| compound | symmetry | method | result |
|---|---|---|---|
| La₄SiSb | C2/c, No. 15 | r²SCAN | formation energy relative to the convex hull 93 meV atom⁻¹; cohesive energy 4.58 eV per atom; theoretical density 6.20 g/cc; formation energy per atom including spin-orbit coupling -0.760 eV per atom |
| SrAgSBr | R3̄m, No. 166 | r2SCAN+rVV10 | formation energy relative to the convex hull 35 meV atom⁻¹; cohesive energy 3.95 eV per atom; theoretical density 4.74 g/cc |